Computed values

Formula	Space group	System	Theory	Average volume per atom [Å^3/atom]
NbVPt2	P4/mmm	-	DFT (PBEsol)	14.8
tetragonal SrRhGa	P4/nmm, No. 129	biaxially strained by -0.75% in the (001) plane	HSE06 hybrid DFT	24.2